DFT results

Within r2SCAN+rVV10 with HSE06 band edges, the ZrNI/In2Se3-tet vdW heterojunction is found to have a barrier height for electrons going from the bottom layer to the top layer of -0.243 eV.
Sb2Te2Se on InSe was studied in r2SCAN+rVV10 with HSE06 band edges, where its barrier height for electrons going from the bottom layer to the top layer equals -0.411 eV.
Within r2SCAN+rVV10 with HSE06 band edges, CdPSe3 on HfNI is found to have a barrier height for electrons going from the bottom layer to the top layer of -0.005 eV.
Within r2SCAN+rVV10 with HSE06 band edges, the Bi₂Te₃/ZrNCl vdW heterojunction is found to have a barrier height for electrons going from the bottom layer to the top layer of -0.463 eV.
SnS2 on WS2 was studied in r2SCAN+rVV10 with HSE06 band edges, where its barrier height for electrons going from the bottom layer to the top layer equals -1.11 eV.
the ZrSe₂/MoₓW₁₋ₓTe₂ (x = 0.75) vdW heterojunction was studied in r2SCAN+rVV10 with HSE06 band edges (remark: unreliable, as it has next to no gap), where its barrier height for electrons going from the bottom layer to the top layer equals -1.097 eV.
Within r2SCAN+rVV10 with HSE06 band edges, the GaS/BiOI vdW heterojunction is found to have a barrier height for electrons going from the bottom layer to the top layer of 1.25 eV.
Within r2SCAN+rVV10 with HSE06 band edges, the WSi₂N₄/MoSi₂N₄ vdW heterojunction is found to have a barrier height for electrons going from the bottom layer to the top layer of 0.628 eV.